Simulation summary

formula	symmetry	theory	width of the hyperbolic frequency range [eV]	average interband ε₂ between 800 and 2500 nm
ScHfAg6	Pmm2	r2SCAN	0.00	30
WNi2Cu	P4/mmm	r2SCAN	0.00	52
Ca2Rh3As2	C2/m	r2SCAN	0.00	33
ZnGa8	I4/mmm	r2SCAN	0.00	86
BaMg10Ag2	Fmmm	r2SCAN	0.00	51
Y6Ru2Al	Immm	r2SCAN	0.00	37
Fe6GaGe	P-6m2	r2SCAN	0.00	36
Sc2MgAg2Au2In	P-4m2	r2SCAN	0.00	34